{"formula": "Ge/In0.25Ga0.75As on Ge(110)", "xc": "HSE06 with spin–orbit coupling", "valence band lineup (first layer measured from the second layer) [eV]": 0.430, "calculated E_g(first layer) [eV]": 0.716, "calculated E_g(second layer) [eV]": 0.977}